First-principles data

Ba-site Co in orthorhombic Ba2OSe [Pmn2_1] (site 2a: 0 0.07 0) was studied in r²SCAN+rVV10 with HSE06 band edges (remark: further charges may be stable), where its emission width at 300 K (hole capture at charge -1) equals 0.44 eV.

Within r2SCAN, an orthorhombic Co7ZnB4(021) slab [Amm2] is found to have a surface energy of 2.7 J/m².

Within r²SCAN and HSE06, rhombohedral copper(II) hydrogen phosphate [R-3] is found to have a static permittivity of 5.

Electron carriers in tetragonal HoIrSi3 [I4mm] was studied in HSE06, where its Seebeck coefficient at 600 K (doping 1e+18 per cm³) equals 3 μV/K, its Seebeck coefficient at 600 K (doping 1e+19 per cm³) equals 3 μV/K, its Seebeck coefficient at 600 K (doping 1e+20 per cm³) equals 3 μV/K and its Seebeck coefficient at 600 K (doping 1e+21 per cm³) equals 3 μV/K.

Fe3AlC [R-3m] was studied in r2SCAN, where its volume equals 11 Å³ per atom.

Within HSE06, orthorhombic Zn2GaO2N [Cmc2_1] is found to have a calculated band gap of 2.6 eV.

orthorhombic Zr2HfN [Immm] was studied in LAK (remark: doubtful: it includes the strain energy of another functional's geometry), where its energy of formation equals -1.0 eV per atom.

rhombohedral K4La3PrSe8 [R-3m] was studied in HSE06 (remark: 4f levels left out), where its calculated band gap equals 2.9 eV.

As measured, Ni on Al2O3 (amorphous) has a Schottky barrier for electrons of 2.9 eV (film, ALD oxide, Ni/Al2O3/Ni diodes, Fowler-Nordheim tunnelling). the Ni(111)–corundum-structured Al2O3(11−20) interface was studied in r²SCAN+rVV10 with HSE06 band edges, where its electron barrier equals 3.41 eV.

Within rev-vdW-DF2, rhombohedral PtSe [R-3m] is found to have a volume of 20 Å³ per atom.

tetragonal Cu2ZnZrS4 [I-42m] was studied in r2SCAN (remark: signs depend on the cell's orientation), where its Pockels coefficient (r41) equals -3.60 pm/V and its Pockels coefficient (r63) equals -2.90 pm/V.

Within r²SCAN+U+rVV10, triclinic KPb2TiBr8 [P-1] is found to have a sizes of spin moments (with spin-orbit coupling, Ti) of 0.88 μB and a net spin moment (with spin-orbit coupling) of 1.00 μB per formula unit.

Within r2SCAN, Ta3Be2B4 [C2/m] is found to have a unscreened plasma energy of free electrons of 5.95 eV, a least unscreened plasma energy over polarisations of 5.78 eV, a lowest plasmon of 23.32 eV, a sunlight absorbed by an opaque piece of 43 %, a daylight through a 10 nm film of 21 % and a width of hyperbolic range of 0.00 eV.

orthorhombic CaAu2Zn10 [Fmmm] was studied in r2SCAN, where its states at the Fermi level equals 0.33 per eV per atom.

a tetragonal FeCoPd6(113) slab [P4/mmm] was studied in r2SCAN, where its work function equals 4.8 eV.

Si0.90625Sn0.09375/Si0.0625Ge0.9375 on Ge(001) was studied in HSE06 + spin-orbit coupling, where its electron barrier from the first layer into the second equals 0.584 eV and its calculated second layer's gap equals 0.760 eV.

Within r²SCAN + spin-orbit coupling, hole transport in rhombohedral gallium(II) telluride [R-3m] (remark: The undoped crystal's own electrons and holes change the coefficient by 10 μV/K or more up to 10¹⁸ per cm³ at 600 K and up to 10¹⁹ at 900 K, and the second set's often at heavier doping and lower temperature too. Those values, of which some even have their sign reversed, hang on the gap, and on giving electrons and holes the same relaxation time. r2SCAN usually makes a gap too narrow. HSE06 gives these bands a gap of 0.69 eV) is found to have a Seebeck coefficient at 900 K (doping 1e+18 per cm³) of -23 μV/K, a Seebeck coefficient at 900 K (doping 1e+19 per cm³) of 192 μV/K and a Seebeck coefficient at 900 K (doping 1e+20 per cm³) of 138 μV/K.

Co13Pt3 [P-6m2] was studied in r2SCAN (remark: without LO-TO splitting), where its top optical phonon equals 273 cm⁻¹.

Na7LiS4 [Pm] was studied in HSE06, where its energy of formation equals -1.2 eV per atom.

Within r2SCAN, Ti6InGa [Pm-3] (remark: metallic, and in good metals electrons carry most of the heat) is found to have a minimum lattice thermal conductivity of 1.0 W/(m K).

The 121Sb Mössbauer spectrum of Sc3ZrSb4 [Cmmm] was studied in r²SCAN+rVV10, where its mean isomer shift against InSb equals 1.42 mm/s.

Y4CICl4 [C2/m] was studied in r²SCAN+rVV10, where its calculated band gap with spin-orbit coupling equals 0.00 eV.

Within DD-RSH-CAM, an interstitial H atom in CuAu-type In0.5Ga0.5As is found to have a transition level above valence band (+1/0) of 0.80 eV and a transition level below conduction band (+1/0) of 0.00 eV.

A native Hg interstitial in rhombohedral Na4HgP2 [R-3m] was studied in r²SCAN+rVV10 with HSE06 band edges, where its transition level above valence band (+2/0) equals 0.22 eV and its transition level below conduction band (+2/0) equals 1.37 eV.